{"compound": "marcasite FeS2", "space_group": "Pnnm", "method": "TPSS", "conventional cell volume (6 atoms) [Å³]": 81.54}
{"compound": "IrTe₂Br", "space_group": "Pmma, no. 51", "method": "r2SCAN+rVV10", "conventional cell volume (Z = 2) [Å³]": 236.2}
{"compound": "NbBe2C2", "space_group": "P-3m1", "method": "r2SCAN", "conventional cell volume [Å³]": 43.10, "number of atoms in the cell": 5}
{"compound": "Mg2Al3CrS8", "space_group": "R-3m", "method": "r2SCAN", "conventional cell volume (hexagonal axes) [Å³]": 791.3, "number of formula units Z": 3}